According to r²SCAN, CaMg3Zn3 [P21/m] has a nearest neighbours (Zn–Zn) of 2.55 Å, a nearest neighbours (Mg–Zn) of 2.70 Å and a nearest neighbours (Ca–Zn) of 3.01 Å.